Computed values

Crystal	Symmetry	Case	measured	Method	Remark	Result
ordered Hf<sub>0.5</sub>Ti<sub>0.5</sub>N	R-3m	-	-	DFT-PBEsol	-	magnetic moment per atom 0.00 μ_B/atom
PtInS<sub>4</sub>	P-1	-	-	r2SCAN+rVV10	-	ρ 4.80 g cm⁻³; energy above the lowest-energy combination of other phases 156 meV per atom; E<sub>coh</sub> 3.90 eV/atom
WTeSe	P-3m1	at T = 300 K	-	r2SCAN+rVV10	-	median velocity of phonons carrying heat along the best-conducting direction 1.9 km s⁻¹; median lifetime of phonons carrying heat along the best-conducting direction 47 ps
KBa<sub>8</sub>Pt<sub>4</sub>	C2/m	-	-	DFT (r2SCAN)	the magnetic order is undecided	magnetic moment per atom 0.03 μ_B/atom
Cu2MnAl-type Fe<sub>2</sub>CrGa	-	(311) facet	-	DFT-PBEsol	-	specific surface energy 2.53 J/m^2
NbS2	R-3m	-	NbS2 (phase not stated): density = 4.4 g/cm³	r2SCAN+D3(BJ)	-	lattice constant a 3.370 Å; c-axis lattice parameter 18.10 Å; ρ 4.394 g cm⁻³; avg. NN distance r<sub>NN</sub> 2.473 Å; min. S–1NN distance 2.473 Å; largest S–ligand distance in the first coordination shell 2.473 Å
calcite LuBO<sub>3</sub>	R-3c	-	-	DFT (r2SCAN)	without LO-TO splitting	ω<sub>max</sub>(Γ) 1248 1/cm
Mg<sub>3</sub>Au<sub>2</sub>Zn<sub>2</sub>	Cmmm	-	-	DFT (r2SCAN)	-	avg. Bader charge (Mg) 1.58 e; avg. Bader charge (Au) -1.70 e; avg. Bader charge (Zn) -0.67 e
MgPt<sub>2</sub>In	P4/mmm	-	-	DFT (r2SCAN)	-	ΔH<sub>f</sub> -0.75 eV/atom
L21 Fe<sub>2</sub>TiGa	-	-	-	r2SCAN, with independent particles	-	365 nm k value of the film 2.95; optical constant n of the film at a wavelength of 365 nm 2.66
Mg2Cr2O7	C2/m	-	-	r2SCAN+U	-	electron mass 20° off the [10−1] direction 1.3 m0; electron mass parallel to the b-axis 2.8 m0; electron mass 8° off the [101] direction 11 m0
a-Sn<sub>24</sub>Si<sub>9.3</sub>O<sub>66.7</sub>	-	-	-	r2SCAN+rVV10	a learned potential made the glass; this method failed its lab check; its conductivities tend to be low	Allen–Feldman thermal conductivity κ<sub>AF</sub> at T = 100 K 0.355 W m-1 K-1; Allen–Feldman thermal conductivity κ<sub>AF</sub> at T = 150 K 0.462 W m-1 K-1; Allen–Feldman thermal conductivity κ<sub>AF</sub> at T = 200 K 0.534 W m-1 K-1; Allen–Feldman thermal conductivity κ<sub>AF</sub> at T = 250 K 0.584 W m-1 K-1; Allen–Feldman thermal conductivity κ<sub>AF</sub> at T = 400 K 0.664 W m-1 K-1; Allen–Feldman thermal conductivity κ<sub>AF</sub> at T = 500 K 0.690 W m-1 K-1
Li<sub>4</sub>GdUO<sub>6</sub>	C2	-	-	hybrid DFT (HSE06)	-	calculated bandgap energy 3.93 eV
Na2SrGeS4	R3c	-	-	r2SCAN+rVV10	-	binding energy per atom relative to free atoms 3.97 eV/atom
Sc7Rh2Se2	Imm2	-	-	r2SCAN+rVV10	-	bulk modulus B 92 GPa
ordered Mg<sub>0.25</sub>Cd<sub>0.5</sub>Zn<sub>0.25</sub>O	Imma	-	-	GW (G0W0 from r2SCAN)	-	QP weight at the VBM 0.76; quasiparticle weight at the conduction band minimum 0.82
LaMgFe2O6	P1	-	-	r2SCAN+U	-	atomic volume 11.1 Å³/atom
SiI4	I-42m	-	-	DFT (LDA)	-	minimum optical phonon frequency ω<sub>min</sub> at the Γ point (imaginary modes negative) 31.72 1/cm
Cu<sub>3</sub>Ni<sub>3</sub>Sn<sub>2</sub>	P-6m2	periodic 1/1 multilayer	-	LAK	doubtful: it includes the strain energy of another functional's geometry	ΔH<sub>f</sub> 0.05 eV/atom
Ce<sub>2</sub>HfN<sub>3</sub>	P-3m1	(10-12) facet	-	DFT (r2SCAN)	on (10−12), with the saddle 0.18 eV below the gas	activation barrier E<sub>a</sub> for dissociative adsorption of NH<sub>3</sub>(g) calculated with the r2SCAN functional 0.00 eV
orthorhombic CV<sub>2</sub>	-	(110) facet, 7.1 Å slab	-	DFT-PBEsol	-	D(E) averaged from about 0.2 eV below to about 0.2 eV above E<sub>F</sub> 0.960 states/eV per atom
BaAs2O6	P-31m	at 600 K	-	DFT (r2SCAN)	-	median v<sub>g</sub> (heat carriers, lowest-κ direction) 2.2 km s⁻¹; median phonon lifetime (heat-carrying modes, minimum-κ direction) 7.6 ps
CaRuF6	C2/m	-	-	r2SCAN+rVV10	-	avg. Bader charge (Ca) 1.73 e; avg. Bader charge (Ru) 2.22 e; avg. Bader charge (F) -0.66 e
La3Ir2Sn7	Cmmm	-	-	DFT (r2SCAN)	-	real permittivity ε′ at 633 nm 3.2; imaginary permittivity ε″ at 633 nm 24